First-principles data

According to r2SCAN + spin-orbit coupling, holes in barium aluminum telluride BaAl2Te4 (Cccm) has a thermopower at 600 K for a doping level of 1e+18 cm⁻³ of 636 uV/K, a thermopower at 600 K for a doping level of 1e+19 cm⁻³ of 438 uV/K, a thermopower at 600 K for a doping level of 1e+20 cm⁻³ of 245 uV/K and a thermopower at 600 K for a doping level of 1e+21 cm⁻³ of 84 uV/K.

According to HSE06 + spin-orbit coupling, holes in ZnAl2Se3S (P1) has a thermopower at 600 K for a doping level of 1e+18 cm⁻³ of 735 uV/K, a thermopower at 600 K for a doping level of 1e+19 cm⁻³ of 537 uV/K, a thermopower at 600 K for a doping level of 1e+20 cm⁻³ of 342 uV/K and a thermopower at 600 K for a doping level of 1e+21 cm⁻³ of 161 uV/K.